C20H20I3N4O2Re (P-1) by r2SCAN+rVV10 → electron density of states mass 6.9 m_e, effective density of conduction states at 300 K 4.6e+20 per cm³, distance to the next conduction band 0.47 eV, hole mass 6.0 m_e, hole density of states mass 7.3 m_e, effective density of valence states at 300 K 4.9e+20 per cm³
monoclinic NpCs2O2Se2 (C2/m, no. 12) by r2SCAN+rVV10 → electron density of states mass 6.4 m_e, effective density of conduction states at 300 K 4e+20 per cm³, distance to the next conduction band of its spin 0.10 eV, hole mass 3.7 m_e, hole density of states mass 6.5 m_e, effective density of valence states at 300 K 4.1e+20 per cm³
SO2Cl2 (Fdd2) by r2SCAN+rVV10 → electron density of states mass 2.3 m_e, effective density of conduction states at 300 K 8.6e+19 per cm³, distance to the next conduction band 0.45 eV, hole mass 9.6 m_e, hole density of states mass 15 m_e, effective density of valence states at 300 K 1.5e+21 per cm³
monoclinic CuBa2Si2O7 by DFT (r2SCAN) → electron density of states mass 14 m_e, effective density of conduction states at 300 K 1.3e+21 per cm³, distance to the next conduction band of its spin 2.80 eV, hole mass 7.3 m_e, hole density of states mass 14 m_e, effective density of valence states at 300 K 1.2e+21 per cm³
Ni2GaSeS2 (P1) by DFT (r2SCAN) → electron density of states mass 4.6 m_e, effective density of conduction states at 300 K 2.5e+20 per cm³, distance to the next conduction band of its spin 0.01 eV, hole mass 1.9 m_e, hole density of states mass 3.1 m_e, effective density of valence states at 300 K 1.4e+20 per cm³
SrBiCr2O6 (P1) by r2SCAN+U → electron density of states mass 6.7 m_e, effective density of conduction states at 300 K 4.3e+20 per cm³, distance to the next conduction band of its spin 1.75 eV, hole mass 3.4 m_e, hole density of states mass 5.0 m_e, effective density of valence states at 300 K 2.8e+20 per cm³
Pb4AtBr7 (P3m1) by r2SCAN+rVV10 → electron density of states mass 0.66 m_e, effective density of conduction states at 300 K 1.4e+19 per cm³, distance to the next conduction band 0.12 eV, hole mass 4.4 m_e, hole density of states mass 7.6 m_e, effective density of valence states at 300 K 5.3e+20 per cm³
Li2CaNpSe4 (P2/m) by DFT (r2SCAN) → electron density of states mass 9.1 m_e, effective density of conduction states at 300 K 6.9e+20 per cm³, distance to the next conduction band of its spin 0.00 eV, hole mass 1.8 m_e, hole density of states mass 3.3 m_e, effective density of valence states at 300 K 1.5e+20 per cm³
orthorhombic SnCuLaS3 (Pnma, no. 62) by DFT (r2SCAN) → electron density of states mass 1.2 m_e, effective density of conduction states at 300 K 3.3e+19 per cm³, distance to the next conduction band 0.00 eV, hole mass 1.3 m_e, hole density of states mass 2.1 m_e, effective density of valence states at 300 K 7.8e+19 per cm³
hexagonal V4MnS8 (P63/mmc, no. 194) by DFT (r2SCAN) → electron density of states mass 1.2 m_e, effective density of conduction states at 300 K 3.3e+19 per cm³, distance to the next conduction band of its spin 0.09 eV, hole mass 6.1 m_e, hole density of states mass 8.1 m_e, effective density of valence states at 300 K 5.8e+20 per cm³
orthorhombic ZrK2F6 (Cmcm, no. 63) by DFT (r2SCAN) → electron density of states mass 26 m_e, effective density of conduction states at 300 K 3.3e+21 per cm³, distance to the next conduction band 0.00 eV, hole mass 15 m_e, hole density of states mass 19 m_e, effective density of valence states at 300 K 2.1e+21 per cm³
Ba3Nb2S9 (P21/c) by r2SCAN+rVV10 → electron density of states mass 2.2 m_e, effective density of conduction states at 300 K 8.4e+19 per cm³, distance to the next conduction band 0.00 eV, hole mass 2.2 m_e, hole density of states mass 3.0 m_e, effective density of valence states at 300 K 1.3e+20 per cm³
C14H18Br4GeN2 (C2/m) by r2SCAN+rVV10 → electron density of states mass 1.8 m_e, effective density of conduction states at 300 K 6e+19 per cm³, distance to the next conduction band 0.84 eV, hole mass 1.7 m_e, hole density of states mass 4.4 m_e, effective density of valence states at 300 K 2.3e+20 per cm³
rhombohedral FeTi3Sb2P6O24 (R3, no. 146) by r2SCAN+U → electron density of states mass 18 m_e, effective density of conduction states at 300 K 1.9e+21 per cm³, distance to the next conduction band of its spin 0.00 eV, distance to the conduction bottom of the other spin 0.05 eV, hole density of states mass 12 m_e, effective density of valence states at 300 K 1e+21 per cm³
monoclinic Sm3NdS6 (P21/m, no. 11) by r2SCAN+rVV10 → electron density of states mass 0.91 m_e, effective density of conduction states at 300 K 2.2e+19 per cm³, distance to the next conduction band 0.53 eV, hole mass 0.76 m_e, hole density of states mass 1.0 m_e, effective density of valence states at 300 K 2.5e+19 per cm³
rhombohedral TlRb2SbF6 (R3, no. 146) by DFT (r2SCAN) → electron density of states mass 1.8 m_e, effective density of conduction states at 300 K 6.1e+19 per cm³, distance to the next conduction band 0.42 eV, hole mass 1.9 m_e, hole density of states mass 1.8 m_e, effective density of valence states at 300 K 6e+19 per cm³
triclinic C16H14BrNO2S2 (P-1, no. 2) by r2SCAN+rVV10 → electron density of states mass 6.8 m_e, effective density of conduction states at 300 K 4.5e+20 per cm³, distance to the next conduction band 0.04 eV, hole mass 7.0 m_e, hole density of states mass 5.4 m_e, effective density of valence states at 300 K 3.1e+20 per cm³
rhombohedral BaCoAs2O8 (R-3, no. 148) by r2SCAN+U → electron density of states mass 9.2 m_e, effective density of conduction states at 300 K 7e+20 per cm³, distance to the next conduction band of its spin 0.24 eV, hole mass 13 m_e, hole density of states mass 16 m_e, effective density of valence states at 300 K 1.6e+21 per cm³
RbTbP4O12 (P21/c) by DFT (r2SCAN) → electron density of states mass 0.54 m_e, effective density of conduction states at 300 K 9.8e+18 per cm³, distance to the next conduction band 0.68 eV, hole mass 35 m_e, hole density of states mass 18 m_e, effective density of valence states at 300 K 2e+21 per cm³
Na3Mn2CrS6 (C2/m) by DFT (r2SCAN) → electron density of states mass 1.6 m_e, effective density of conduction states at 300 K 5.3e+19 per cm³, distance to the next conduction band of its spin 0.39 eV, hole mass 1.8 m_e, hole density of states mass 3.6 m_e, effective density of valence states at 300 K 1.7e+20 per cm³
monoclinic N2H9AsO4 (P21/c, no. 14) by r2SCAN+rVV10 → electron density of states mass 0.51 m_e, effective density of conduction states at 300 K 9e+18 per cm³, distance to the next conduction band 1.19 eV, hole mass 21 m_e, hole density of states mass 16 m_e, effective density of valence states at 300 K 1.6e+21 per cm³
rhombohedral Sr6P3N (R-3, no. 148) by r2SCAN+rVV10 → electron density of states mass 0.27 m_e, effective density of conduction states at 300 K 3.4e+18 per cm³, distance to the next conduction band 0.83 eV, hole mass 6.5 m_e, hole density of states mass 7.5 m_e, effective density of valence states at 300 K 5.1e+20 per cm³
monoclinic TiCrF5 (C2/m, no. 12) by r2SCAN+U → electron density of states mass 17 m_e, effective density of conduction states at 300 K 1.7e+21 per cm³, distance to the next conduction band of its spin 0.01 eV, hole density of states mass 36 m_e, effective density of valence states at 300 K 5.3e+21 per cm³, distance to the next valence band of its spin 0.56 eV
CdMnCl4 (R-3m) by r2SCAN+U+rVV10 → electron density of states mass 0.29 m_e, effective density of conduction states at 300 K 3.9e+18 per cm³, distance to the next conduction band of its spin 1.32 eV, distance to the conduction bottom of the other spin 0.11 eV, hole mass 3.1 m_e, hole density of states mass 4.0 m_e